DFT results

Compound, Space group, Functional, Average distance d_avg from Zr to the 6 nearest atoms [Å]
TiZr2S6, "C2/m, no. 12", r²SCAN+D3(BJ), 2.550